DFT results

CoSi(100) deposited on SrTiN$_{2}$(001) was studied in r2SCAN+rVV10 with HSE06 band edges (remark: this method failed a lab check: a barrier's change between two metals on one substrate), where its electron barrier height equals 0.69 eV and its hole barrier height equals 1.22 eV.
P63/mmc Mg(0001) on P63/mmc InSe(0001) was studied in r2SCAN+rVV10 with HSE06 band edges (remark: this method failed a lab check: a barrier's change between two metals on one substrate), where its electron barrier height equals -0.32 eV and its hole barrier height equals 1.44 eV.
P63/mmc Ti2AlN(0001) on Pnma GeSe(100) was studied in r2SCAN+rVV10 with HSE06 band edges (remark: this method failed a lab check: a barrier's change between two metals on one substrate), where its electron barrier height equals 0.80 eV and its hole barrier height equals 0.53 eV.
Within r2SCAN+rVV10 with HSE06 band edges, Pt(111) deposited on BaHI(001) (remark: this method failed a lab check: a barrier's change between two metals on one substrate) is found to have an electron barrier height of 2.10 eV and a hole barrier height of 1.39 eV.
Within r2SCAN with HSE06 band edges, TiPdGe on AlN(0001) (remark: this method failed its lab check) is found to have an electron barrier height of 3.29 eV and a hole barrier height of 2.32 eV.
Pm-3n Nb3Ge(111) on P-3m1 Ho2O2Se(0001) was studied in r2SCAN+rVV10 with HSE06 band edges (remark: this method failed a lab check: a barrier's change between two metals on one substrate; 4f levels left out), where its electron barrier height equals 1.06 eV and its hole barrier height equals 1.90 eV.
ML GaSe supported on NbC(100) was studied in r2SCAN+rVV10 with HSE06 band edges (remark: this method failed a lab check: a barrier's change between two contacts, against spectra), where its electron barrier height equals 0.386 eV and its hole barrier height equals 2.602 eV.
Within hybrid DFT (HSE06), the NiSi(101)/Si(111) contact (remark: an idealized interface; the same calculation in r2SCAN failed its lab check) is found to have an electron injection barrier at the contact of 0.52 eV and a hole Schottky barrier height of 0.64 eV.
ML InSe supported on Rh(111) was studied in r2SCAN+rVV10 with HSE06 band edges (remark: this method failed a lab check: a barrier's change between two contacts, against spectra), where its electron barrier height equals 0.500 eV and its hole barrier height equals 1.91 eV.
Within r2SCAN with HSE06 band edges, Ni3Ge on InP(001) (remark: this method failed its lab check) is found to have an electron barrier height of 0.45 eV and a hole barrier height of 0.88 eV.
Within r2SCAN+rVV10 with HSE06 band edges, VN(100) deposited on CsCuO(110) (remark: this method failed a lab check: a barrier's change between two metals on one substrate) is found to have an electron barrier height of 1.56 eV and a hole barrier height of 0.626 eV.
Within r2SCAN with HSE06 band edges, CaSi/ZnSe(001) (remark: this method failed a lab check: a barrier's change between two contacts on one III–V crystal; this method failed a lab check: a barrier's change between two nitrides or other such compounds on Si or Ge) is found to have an electron barrier height of 0.36 eV and a hole barrier height of 1.93 eV.
Mg(10$\bar{1}$0) deposited on AlGaN$_{2}$(010) [wurtzite (10-10)] was studied in r2SCAN+rVV10 with HSE06 band edges (remark: this method failed a lab check: a barrier's change between two metals on one substrate), where its electron barrier height equals 2.22 eV and its hole barrier height equals 2.17 eV.
Within r2SCAN with HSE06 band edges, ScIr/Ge(111) (remark: this method failed its lab check) is found to have an electron barrier height of 0.27 eV and a hole barrier height of 0.39 eV.
Within r2SCAN+rVV10 with HSE06 band edges, Fm-3m Cu(111) on P4/nmm BaHCl(001) (remark: this method failed a lab check: a barrier's change between two metals on one substrate) is found to have an electron barrier height of 2.02 eV and a hole barrier height of 2.42 eV.
Ta$_{2}$Se(001) deposited on RbHoS$_{2}$(0001) was studied in r2SCAN+rVV10 with HSE06 band edges (remark: this method failed a lab check: a barrier's change between two metals on one substrate; 4f levels left out), where its electron barrier height equals 2.88 eV and its hole barrier height equals 0.275 eV.
Within r2SCAN with HSE06 band edges, Sc$_{2}$Sb/Si(110) (remark: this method failed its lab check) is found to have an electron barrier height of 0.35 eV and a hole barrier height of 0.77 eV.
Lu/InAlP$_{2}$(110) was studied in r2SCAN with HSE06 band edges (remark: this method failed a lab check: a barrier's change between two contacts on one III–V crystal; this method failed a lab check: a barrier's change between two nitrides or other such compounds on Si or Ge), where its electron barrier height equals 0.810 eV and its hole barrier height equals 1.42 eV.
Within r2SCAN with HSE06 band edges, Ca5Ge3 on Si(111) is found to have an electron barrier height of 0.709 eV and a hole barrier height of 0.410 eV.
Within r2SCAN with HSE06 band edges, Y$_{2}$Au/3C-SiC(100) (remark: this method failed its lab check) is found to have an electron barrier height of 0.34 eV and a hole barrier height of 1.88 eV.
Experimentally, Pt on Ta2O5 has a Schottky barrier for electrons of 0.7 eV (film, in Pt/Ta2O5/HfO2-x/Ti memristor stack). Within r2SCAN+rVV10 with HSE06 band edges, Pt(001) on Ta2O5(111) (B-type pentoxide structure) is found to have an electron barrier height of 1.73 eV.
Within r2SCAN with HSE06 band edges, Zr2Ga on GaN(10-10) (remark: this method failed its lab check) is found to have an electron barrier height of 0.93 eV and a hole barrier height of 2.22 eV.
Ti$_{2}$N/4H-SiC(0001) was studied in r2SCAN with HSE06 band edges (remark: this method failed its lab check), where its electron barrier height equals 1.26 eV and its hole barrier height equals 1.88 eV.
Within r2SCAN with HSE06 band edges, Ta2Ni on AlGaN2(0001) (remark: this method failed its lab check) is found to have an electron barrier height of 1.22 eV and a hole barrier height of 2.96 eV.